First-principles data

Compound & Space group & Case & lab value & Theory & Remark & Result \\
\hline
MgIn2SnAs4 & I-42m & - & - & r²SCAN's bands fitted to HSE06's (with spin-orbit coupling) & - & E$_{g}$ used (HSE06+SOC) 0.85 eV \\
TaS$_{3}$ & P2$_{1}$/m & - & TaS3 (orthorhombic, C2221): Young's modulus = 350 GPa (298 K, along chain axis, vibrating reed); TaS3 (phase not stated): density = 5.959 g/cm³ (x-ray) & r²SCAN+rVV10 & - & modulus of rigidity (G) 37.2 GPa; Young modulus 93.0 GPa; transverse contraction ratio 0.25; calculated density 6.37 g/cm³; bulk modulus B 54.1 GPa; universal anisotropy index A^U 3.7 \\
La$_{2}$Mo$_{2}$C$_{3}$ & C2/m & -1.5% (100) biaxial strain & - & optB88-vdW & doubtful: the average over energy may be far from the value at the Fermi level itself, and can even change the other way & average DOS within approximately ±0.2 eV of the Fermi level 0.441 states/eV per atom \\
P4/nmm PaAs2(101) on C2/c Lu2SiO5(11-1) & - & - & - & r²SCAN+rVV10 & - & d$_{min}$ (film–substrate) 2.15 Å; dipole-induced potential shift at the interface 1.13 eV \\
MgB$_{2}$Te$_{4}$ & I4/m & - & - & r²SCAN & - & Voigt–Reuss–Hill shear modulus 16.95 GPa; aggregate Young's modulus Y (VRH) 42.05 GPa; elastic modulus C$_{11}$ 41.78 GPa; elastic modulus C$_{12}$ 16.35 GPa; elastic modulus C$_{13}$ 7.14 GPa; elastic modulus C$_{33}$ 113.4 GPa \\
SrCrF6 & R-3 & - & - & r²SCAN+U & - & formation energy relative to the convex hull 31 meV/atom; calculated density 3.53 g/cm³ \\
TiSnO$_{4}$ & I4$_{1}$md & - & - & r²SCAN+D3(BJ)-ATM & - & mean high-frequency relative permittivity 5.354; polarization-averaged long-wavelength refractive index 2.314; linear birefringence (e-ray index minus o-ray index) 0.149 \\
CaCrO(AsO$_{4}$) & C2/c & at 300 kelvin & - & r²SCAN+U & - & median mean free path of heat carriers 16 nm; median v$_{g}$ of heat-carrying phonons 3.6 km s⁻¹; median phonon lifetime (heat-carrying modes) 3.8 ps \\
Ba$_{2}$PF & Pnma & - & - & r²SCAN & - & calculated density 4.49 g/cm³; E$_{compound}$ − E$_{competing}$ phases 9 meV/atom; cohesive energy per atom 4.42 eV atom⁻¹ \\
Rb$_{4}$NaHg$_{3}$F$_{12}$ & Im-3m & - & - & r²SCAN & - & logarithmic volume derivative of the magnetic moment 0.26; bulk modulus B 47.5 GPa \\
Cs2CuVTe4 & Pca21 & - & - & r²SCAN & - & bulk modulus B$_{0}$ 14 GPa \\
Hf$_{4}$ZrSe$_{8}$Te$_{2}$ & - & neutral Se monovacancy (VSe) (site 8 of 8) in a sheet, 30-atom supercell, referenced to the pure elements & - & HSE & doubtful: it includes the strain energy of another functional's geometry & ΔE$_{f}$ 3.79 eV \\